Computed values

Q: What does r2SCAN+rVV10 give for cubic Cs2PbZnBr6 [Fm-3m]?
A: The unit cell volume is 1368 Å³ and the number of atoms in the cell is 40.

Task: estimate the PET-MAD-S 1.6 (machine-learned potential) result for tetragonal CdInAlTe4 [I-4].
Answer: volume of the unit cell 488.6 Å³ and number of formula units Z 2

Q: What does r2SCAN+rVV10 give for InSnBr3 [Cmcm]?
A: The unit cell volume (20 atoms) is 653.4 Å³ and the volume per atom is 32.67 Å³.

Task: estimate the r2SCAN50 result for GdScO2 [R-3m].
Answer: cell volume (hexagonal axes) 207.1 Å³ and number of atoms in the cell 12

Task: estimate the r²SCAN result for Ni2In [Fd-3m].
Answer: unit-cell volume 326.3 Å³ and number of formula units Z 8

Task: estimate the PBEsol result for tetragonal Au3Li [P4/mmm].
Answer: unit-cell volume 63.49 Å³ and number of atoms in the cell 4

Task: estimate the PBE result for orthorhombic PbCd2SSe2 [Imm2].
Answer: unit cell volume 382.7 Å³ and number of formula units Z 2

Q: What does HSE06 give for GePb4C [Cm]?
A: The unit cell volume (12 atoms) is 359.4 Å³.

Task: estimate the MACE-MPA-0 (machine-learned potential) result for AuMg4 [I4/mmm].
Answer: unit cell volume 206.1 Å³ and number of formula units Z 2

Q: What does MACE-MPA-0 (machine-learned potential) give for tetragonal RhNiCu3Al5 [P4mm]?
A: The unit-cell volume is 129.3 Å³ and the number of formula units Z is 1.

Task: estimate the PBEsol result for orthorhombic Tb3PS2 [Immm].
Answer: conventional cell volume (Z = 2) 253.9 Å³

Q: What does r2SCAN+rVV10 give for orthorhombic TlAl2F7 [Cmcm]?
A: The unit cell volume (Z = 4) is 528.0 Å³ and the volume per atom is 13.20 Å³.